Calculated properties

crystal, space group, case, method, remark, result
Al2HfN2, R-3m, -, BEEF-vdW, -, lowest optical phonon frequency at Γ (imaginary shown as negative) 177.0 cm^-1
Zn3Pt4MgBa2, "P-4m2, no. 115", -, r2SCAN, -, "unscreened plasma frequency 3.81 eV; vF,rms 6.04 ×10⁵ m/s; ρλ 23.2 ×10⁻¹⁶ Ω m²; lowest Drude plasma frequency 3.12 eV; maximum plasma energy ħω_p 4.11 eV; ρ0λ along the best axis 20.3 ×10⁻¹⁶ Ω m²"
NaBrO3, P213, -, r2SCAN, signs depend on the cell's orientation, e14 coefficient -0.03 C m⁻²
Sn2Ta2S5Se3, P3m1, at 3 GPa, r²SCAN+D3(BJ), -, density of electronic states g(E) within roughly 0.4 eV on either side of the Fermi level 0.289 states/eV per atom
BaAu2GeSeS3, P1, -, r2SCAN, signs depend on the cell's orientation, NLO coefficient d33 -3.97 pm/V; NLO coefficient d23 -2.87 pm/V; NLO coefficient d14 -1.52 pm/V; NLO coefficient d31 0.77 pm/V
Sr5Mn4O13C, "Pm, no. 6", -, r²SCAN+U, -, energy above the hull (EAH) 8 meV atom⁻¹; mass per unit volume 4.96 g/cc
SnPb3SeTe3, "P4/mmm, no. 123", (001) in-plane biaxial strain of +1%, SCAN, -, mean atomic volume 33 Å³/atom
Ag2CaSiS4, "I-42m, no. 121", -, PBEsol, -, elastic-constant Debye temperature TD 196.8 K
NbO2I, "Pnma, no. 62", for T = 600 K, r²SCAN+rVV10, -, frequency at 50% cumulative lattice thermal conductivity 69 cm^-1; frequency at 90% cumulative lattice thermal conductivity 683 cm^-1
Sn5Ge2Si3, "Imm2, no. 44", (100) in-plane biaxial strain of -0.8%, r2SCAN, -, lattice parameter a 4.278 angstrom; unit-cell edge length b 4.242 angstrom; cell parameter along the c axis 30.22 angstrom; mass per unit volume 4.984 g/cc; mean nearest-neighbour (NN) spacing 2.573 angstrom; minimum first-shell distance around Si 2.451 angstrom
monoclinic B4C(010)/SnSe(100) (Pnma) junction, -, -, r²SCAN+rVV10, -, minimum interfacial distance 1.97 angstrom
PtLi4SiO6, "C2, no. 5", -, r2SCAN, -, density-of-states mass of conduction electrons 11 mₑ; conduction band effective density of states Nc at 300 K 8.8e+20 cm^-3; gap to the next-higher conduction band 0.11 eV; effective mass (holes) 4.3 mₑ; valence-band density-of-states effective mass 4.1 mₑ; effective density of states in the valence band at 300 K 2.1e+20 cm^-3
Sn5Ge2Si5, "Pm, no. 6", "Al at the Si position (AlSi) (site 4 of 5), Al doping level: 10%", HSE06, -, density of electronic states g(E) within roughly 0.4 eV on either side of the Fermi level 0.128 states/eV per atom
In2MnZnO6, "R3, no. 146", -, r²SCAN+U, -, spontaneous polarisation 85.5 μC/cm2; upper bound on the polarization switching barrier 82.4 meV atom⁻¹; polar well depth ΔE per atom (upper bound) 54.9 meV atom⁻¹; ideal polarisation reversal field (upper limit) 49.5 MV/cm; nonpolar reference energy per atom above the polar state 54.9 meV atom⁻¹
La3AlO6, Cmc21, "Cl on O's site, site 4a at 0 0.45 0.69", r²SCAN with HSE06 band edges, further charges may be stable, "E_ZPL (hole capture, initial charge -1) 4.88 eV; reorganization energy for hole capture by the q = -1 defect 1.05 eV; mean phonon energy Eph for capture of a hole by the -1 charge state 60 meV; Huang–Rhys factor S (lower bound, hole capture, q = -1) 17.6; classical hole capture barrier (q = -1) 3.46 eV; peak photon energy emitted if hole capture by the -1 charge state is radiative 3.82 eV"
Ge4Re3Te3, "Im-3m, no. 229", -, "a learned potential, on slabs that it relaxed and DFT didn't", -, "⟨γ⟩_Wulff (MLIP-relaxed slabs, not DFT-relaxed) 1.24 J m⁻²; Wulff area fraction of the main facet family from slabs relaxed with a machine-learning potential but not with DFT 90 %; flatness of the Wulff polyhedron based on surface slabs relaxed only with a machine-learned force field 1; elongation of the Wulff polyhedron based on surface slabs relaxed by a machine-learned force field instead of DFT 1; Wulff shape sphericity (MLIP-relaxed slabs, no DFT relaxation) 0.96"
SrIr3Ga2, P6/mmm, -, HSE06, -, heat of formation -0.5 eV/atom
SnPtPdNi, "P4/nmm, no. 129", -, r2SCAN, -, D(EF) 0.47 per eV per atom
Cr3Mo3Si2, "R32, no. 155", -, r2SCAN, -, volume magnetization μ0M 0.037 T; spin polarization at the Fermi level 2 %
BiCa2O4, "Pbam, no. 55", -, r2SCAN, -, elastic constant C44 68.9 GPa; elastic constant C55 40.2 GPa; elastic constant C66 55.4 GPa
TiHf3C2Sb2, "P3m1, no. 156", -, r2SCAN, -, optical absorption per unit volume of a small spherical particle in water between 400 and 700 nm 18 μm²/μm³; optical absorption per unit volume of a small spherical particle in water between 700 and 1350 nm 5.3 μm²/μm³
platinum monosilicide, "P4/nmm, no. 129", "(100) surface, outermost layer PtSi, subsurface PtSi", r2SCAN, -, mean tensile surface stress (τ11 + τ22)/2 0.8 N/m
CrCu2F6, "Pnnm, no. 58", -, r²SCAN+U, -, avg. Bader charge (Cu) 1.16 e; avg. Bader charge (Cr) 2.05 e; avg. Bader charge (F) -0.73 e
FeZr5, "C2/m, no. 12", -, r2SCAN, -, total magnetic moment per atom 0.0 μ_B/atom
TiGe2 on AlSb(001), -, -, r2SCAN, -, interface energy 1.12 J m⁻²
In3Zr4, "P6/mmm, no. 191", -, HSE06, -, density of electronic states g(E) within roughly 0.2 eV on either side of the Fermi level 0.331 states/eV per atom; G_Hill 77.91 GPa; VRH Young's modulus 187.3 GPa; elastic constant C11 215.9 GPa; elastic constant C12 51.10 GPa; elastic constant C13 52.45 GPa
AgPd3Zr8, "P4/mmm, no. 123", -, r2SCAN, -, "CIELAB lightness L* 82; CIELAB a* (+ red, − green) 2; CIELAB b* 0.00; C* 2"
NbMoSi, Fmmm, -, PBEsol, -, bulk modulus K 228 GPa
WNbTe4, "Cm, no. 8", -, r²SCAN+rVV10, "metallic, and in good metals electrons carry most of the heat", B/G 1.97; speed of longitudinal sound waves 3.09 km s⁻¹; transverse elastic wave velocity vt 1.70 km s⁻¹; mean sound speed 1.90 km s⁻¹; ΘD 190 K; theoretical minimum κL 0.41 W m⁻¹ K⁻¹
SrNaBr2Cl, "Cmcm, no. 63", -, r²SCAN+rVV10, -, EFG Vzz (Cl) -1.63 ×10²¹ V/m²; Cl quadrupolar asymmetry parameter ηQ 1; magnitude of e²qQ/h at the Cl site 3.21 MHz; highest-frequency Cl NQR line 1.85 MHz
Ru2HfAs2, "I4/mmm, no. 139", -, MS-PBEl, -, mean atomic volume 16 Å³/atom
Zr3WFe8, R3m, -, r²SCAN + SOC, -, anisotropy constant K -2.87 MJ/m³; E_MCA -0.39 meV per magnetic atom; spin magnetisation 1.12 T